DFT results

Formula, Symmetry, Method, Result
ordered Ga₀.₅Al₀.₅N, "Pmc2₁, orthorhombic", PBE, cell volume 89.53 Å³; number of atoms in the cell 8; volume per atom 11.19 Å³
chalcopyrite cadmium germanium diarsenide, -, LDA, cell volume 391.9 Å³; number of atoms in the cell 16
tin(IV) sulfide, "Fd3̄m, cubic", CHGNet 0.3.0 (machine-learned potential), cell volume (Z = 16) 1193 Å³; volume per atom 24.85 Å³
CSi2, P-3m1, PBEsol, cell volume (6 atoms) 76.37 Å³; volume per atom 12.73 Å³
cobalt mononitride, "F4̄3m, cubic", r2SCAN+rVV10, cell volume 74.70 Å³; number of atoms in the cell 8; volume per atom 9.338 Å³
CdZn7O8, P3m1, r2SCAN, cell volume 198.2 Å³; number of atoms in the cell 16
strontium metatantalate, "C2/c, monoclinic", r2SCAN+rVV10, cell volume 434.9 Å³; number of atoms in the cell 36
C₄MoV₄, "I4/m, tetragonal", PBEsol, cell volume (18 atoms) 176.3 Å³
GeSi₄Sn, "C222, orthorhombic", PET-MAD-S 1.6 (machine-learned potential), cell volume 547.6 Å³; number of formula units Z 4
Ge₁₅Pb, "P3m1, trigonal", r2SCAN, cell volume (16 atoms) 381.8 Å³
ordered Cs₀.₅Rb₀.₅Cl, "Pmma, orthorhombic", r2SCAN+rVV10, cell volume 254.7 Å³; number of atoms in the cell 8
Pb3Sn2S3Se2, R3m, LDA, cell volume (hexagonal axes) 758.7 Å³; number of formula units Z 3; volume per atom 25.29 Å³
C₃H₆S, "P2₁/c, monoclinic", HSE06+D3(BJ), cell volume 412.0 Å³; number of formula units Z 4
Au₃Co₂Cu₃, "P2/m, monoclinic", r2SCAN, cell volume 112.0 Å³; number of atoms in the cell 8; volume per atom 14.00 Å³
RbKCl2, P4/mmm, PBE+SOC, cell volume 238.6 Å³; number of formula units Z 2
Sc₂TiZn, "P4/mmm, tetragonal", HSE06, cell volume (4 atoms) 79.63 Å³
chromium monoselenide, "I4/mmm, tetragonal", HSE06, cell volume (8 atoms) 203.5 Å³; volume per atom 25.44 Å³
Mg₃O₄Sn, "Cmmm, orthorhombic", PBE, cell volume (Z = 2) 185.6 Å³
AlCaGaPd₅, "Fmm2, orthorhombic", r2SCAN, cell volume (32 atoms) 506.4 Å³
Hf2ZrTiO8, Imm2, MACE-MPA-0 (machine-learned potential), cell volume 296.8 Å³; number of formula units Z 2; volume per atom 12.37 Å³
AgIr₄Rh₂, "Amm2, orthorhombic", PBEsol, cell volume 398.8 Å³; number of atoms in the cell 28
GaSr₃Zn₂, "P3̄m1, trigonal", MACE-MPA-0 (machine-learned potential), cell volume 362.7 Å³; number of formula units Z 2; volume per atom 30.22 Å³
AgCu₄Pt₃, "Pmm2, orthorhombic", EAM (force field), cell volume 105.9 Å³; number of atoms in the cell 8; volume per atom 13.24 Å³
stage-1 C₆Li, -, PBEsol, cell volume (7 atoms) 58.43 Å³; volume per atom 8.347 Å³